DFT results

1. KAgAu2F8 (I-4): DFT-r2SCAN hole mass (in the ab plane) 3.1 m_e
2. NaSrTaS4 (P21/m): DFT-HSE06 calculated least direct gap 3.23 eV, calculated band gap with spin-orbit coupling 3.17 eV, calculated least direct gap with spin-orbit coupling 3.23 eV